DFT results

| Crystal | Space group | Theory | Band gap calculated with the modified Becke–Johnson potential [eV] |
|---|---|---|---|
| As5Ga7I2Se2 | Imm2, No. 44 | mBJ | 1.55 |
| InKSn2 | P212121, No. 19 | mBJ | 0.60 |